DFT results

Q: What does r2SCAN+U+rVV10 give for FeTa<sub>2</sub>S<sub>6</sub> (space group #1)?
A: The volume per atom is 20.1 Å³/atom.

Task: estimate the r2SCAN result for Mg<sub>2</sub>Ru<sub>5</sub>B<sub>4</sub> (space group #55).
Answer: per-atom electron population of the occupied Ru(4d) states 7.4, DOS-weighted average of E − E<sub>F</sub> over occupied Ru 4d states -2.79 eV, per-atom electron population of the occupied B(2p) states 2.5 and DOS-weighted average of E − E<sub>F</sub> over occupied B 2p states -4.27 eV

Q: What does HSE06 give for ZnInAlTe<sub>2</sub>Se<sub>2</sub> (space group #1)?
A: The ε<sub>∞</sub> is 7.02, the RI is 2.65, the birefringence is 0.060, the sub-bandgap reflectance is 0.204 and the electronic polarizability is 31.8 Å³ per formula unit.

Q: What does WC give for PbGe<sub>2</sub>SSe<sub>2</sub> (space group #44) (P = 6 GPa)?
A: The calculated band gap E<sub>g</sub> is 0.00 eV.

Task: estimate the HSE06 result for ZnIn<sub>2</sub>SSe<sub>3</sub> (space group #1).
Answer: formation energy -0.74 eV atom⁻¹

Task: estimate the PET-OMAD-S (machine-learned potential) result for fluorite-type PtAl<sub>2</sub> (space group #225) (-3.6% strain along [001], no Poisson relaxation) (remark: without LO-TO splitting).
Answer: highest phonon wavenumber at q = 0 (without LO–TO splitting) 338 1/cm

Task: estimate the r2SCAN+rVV10 with HSE06 band edges result for Fm-3m Al(111) on Pnma SrCaGe(001) (remark: this method failed a lab check: a barrier's change between two metals on one substrate).
Answer: electron barrier height 0.651 eV and hole barrier height 0.206 eV

Q: What does r2SCAN+rVV10 give for Mg<sub>2</sub>Sc<sub>2</sub>Te<sub>5</sub> (space group #8)?
A: The volumetric mass density is 4.83 g/cm³, the energy relative to competing phases is 21 meV atom⁻¹ and the E<sub>coh</sub> is 3.97 eV atom⁻¹.

Q: What does r2SCAN+rVV10 give for Y<sub>2</sub>Ag<sub>2</sub>Te<sub>3</sub>Se (space group #8) (remark: without LO-TO splitting)?
A: The highest phonon wavenumber at q = 0 (without LO–TO splitting) is 181 1/cm.

Task: estimate the CHGNet 0.3.0 (machine-learned potential) result for Y2Ru2GeSi (space group P4mm) (at 4 GPa) (remark: without LO-TO splitting).
Answer: highest phonon wavenumber at q = 0 (without LO–TO splitting) 241 1/cm

Q: What does r2SCAN give for Y<sub>3</sub>ZrIr<sub>4</sub> (space group #123)?
A: The ρλ along the worst axis is 27.0 ×10⁻¹⁶ Ω m².

Q: What does r2SCAN+rVV10 give for Rb<sub>2</sub>LaThS<sub>4</sub> (space group #10)?
A: The unscreened plasma frequency is 2.19 eV, the root mean square (RMS) electron velocity on the Fermi surface is 3.19 ×10⁵ m/s, the figure of merit ρ<sub>0λ</sub> is 33.8 ×10⁻¹⁶ Ω m², the plasma frequency along the direction where it is lowest is 1.86 eV, the ω<sub>p</sub>,max is 2.41 eV and the ρ<sub>0λ</sub> along the best axis is 29.1 ×10⁻¹⁶ Ω m².